First-principles data

Compound & Space group & Functional & Intraband plasma frequency [eV] & r.m.s. Fermi speed [×10⁵ m/s] & ρ_0λ product [×10⁻¹⁶ Ω m²] & Plasma frequency along the direction where it is lowest [eV] & Maximum plasma energy ħω_p [eV] & ρλ along the most favorable axis [×10⁻¹⁶ Ω m²] \\
\hline
Ga2CuMg2 & C2/m, No. 12 & r2SCAN & 6.31 & 8.97 & 11.7 & 5.58 & 6.77 & 10.4 \\
Ca3Pt2Ga2 & Pbcm & r2SCAN & 2.12 & 3.34 & 39.3 & 1.33 & 2.79 & 25.3 \\
Ga3ZnTi12 & P4/mmm, No. 123 & r2SCAN & 2.60 & 2.12 & 16.6 & 2.47 & 2.82 & 14.4 \\
Mo6W3Nb2Ta & Immm, No. 71 & r2SCAN & 7.09 & 7.91 & 8.18 & 6.99 & 7.20 & 8.01 \\